{"compound": "Ga10CuLa2", "space_group": "No. 139", "method": "r²SCAN", "mean atoms-in-molecules (AIM) basin volume for La [Å3]": 23.1, "mean atoms-in-molecules (AIM) basin volume for Cu [Å3]": 14.8, "mean atoms-in-molecules (AIM) basin volume for Ga [Å3]": 19.0}
{"compound": "Sn3Ag5Pd4", "space_group": "No. 156", "system": "Bi dopant on a Sn site (BiSn) (next to 6 Ag and 6 Sn), 1 out of 12", "method": "HSE", "remark": "doubtful: it includes the strain energy of another functional's geometry", "ΔE_sub [eV]": 0.13}
{"compound": "Ru3Ti2As2", "space_group": "No. 160", "method": "HSE06 + spin-orbit coupling", "intrinsic thermopower at 600 K [μV K⁻¹]": 74, "intrinsic thermopower at 900 K [μV K⁻¹]": 132}
{"compound": "Al2Ni6Nb3", "space_group": "No. 229", "method": "r²SCAN", "atomic volume [A^3/atom]": 13.0}
{"compound": "Cu6Sn", "space_group": "R-3m", "method": "PET-OMat-S (machine-learned potential)", "enthalpy of formation [eV/atom]": 0.04}
{"compound": "MoIr3", "space_group": "P63/mmc", "method": "r²SCAN", "mean atoms-in-molecules (AIM) basin volume for Mo [Å3]": 11.6, "mean atoms-in-molecules (AIM) basin volume for Ir [Å3]": 15.3}
{"compound": "Ba3GeS4O", "space_group": "R3m", "method": "HSE", "wavenumber of the lowest-lying optical phonon at the Brillouin zone centre (negative if imaginary) [1/cm]": 41.16}
{"compound": "LaTe2", "space_group": "Immm", "method": "HSE", "calculated E_g^dir [eV]": 0.82, "bandgap calculated with spin–orbit coupling (SOC) [eV]": 0.34, "calculated direct gap E_g,dir with spin-orbit coupling included [eV]": 0.61}
{"compound": "CrFeTe4", "space_group": "No. 10", "method": "r²SCAN+rVV10", "abs(m_spin) on Fe (SOC) [Bohr magnetons]": 2.50, "abs(m_spin) on Cr (SOC) [Bohr magnetons]": 3.07}
{"compound": "EuCu(SeO3)2", "space_group": "C2/c", "method": "r²SCAN+U", "product of resistivity and electron mean free path along the least favourable axis [×10⁻¹⁶ Ω m²]": 519, "transport spin polarisation [%]": 100}
{"compound": "ZrHgF5", "space_group": "No. 14", "method": "r²SCAN", "mean atoms-in-molecules (AIM) basin volume for Hg [Å3]": 25.3, "mean atoms-in-molecules (AIM) basin volume for Zr [Å3]": 9.3, "mean atoms-in-molecules (AIM) basin volume for F [Å3]": 13.3}
{"compound": "Hf6C", "space_group": "P-31m", "method": "r²SCAN, for the best-conducting or the mean polarisation", "remark": "above a zero of ε1 at 0.64 eV that is too damped to count", "first plasmon energy E_p (best-conducting or mean polarisation) [eV]": 8.79}
{"compound": "InNa2F5", "space_group": "No. 63", "method": "r²SCAN", "m_e* (DOS) [mₑ]": 0.66, "effective density of states in the conduction band at 300 K [cm⁻³]": 1.3e+19, "energy difference between the first and second conduction bands [eV]": 0.84, "effective mass of holes [mₑ]": 3.9, "valence band DOS mass [mₑ]": 17, "300 K effective density of valence-band states N_V [cm⁻³]": 1.7e+21}
{"compound": "AlICl6", "space_group": "P21", "system": "Se on Cl's site, site 2a at 0.31 0.71 0.47", "method": "HSE", "remark": "further charges may be stable", "transition level ε(1-/0) measured from the VBM [eV]": 1.56, "transition level ε(1-/0) measured down from the CBM [eV]": 1.86}
{"compound": "NpH2P2O6", "space_group": "No. 12", "method": "r²SCAN+rVV10 shifted to the HSE06 gap", "threshold energy for direct absorption of 1 per micrometer [eV]": 4.00, "calculated optical absorption onset relative to E_g [eV]": 0.07, "threshold energy for direct absorption of 10 per micrometer [eV]": 5.93, "direct absorption coefficient at 589 nm [per μm]": 0.00, "ideal solar conversion efficiency of a 0.5 micron thick PV cell without phonon-assisted absorption [%]": 0.0}
{"compound": "Cr3NiS6", "space_group": "No. 148", "system": "at 600 kelvin", "method": "r²SCAN", "remark": "metallic, and in good metals electrons carry most of the heat; the lattice part leaves out scattering by electrons, so may be too high", "lattice contribution to the thermal conductivity along a within one grain of size 100 nm [W/(m K)]": 2.5, "lattice thermal conductivity along the b axis within a single 100 nm grain [W/(m K)]": 2.5, "intragranular κ_lat along the c axis (grain size 100 nm) [W/(m K)]": 1.2}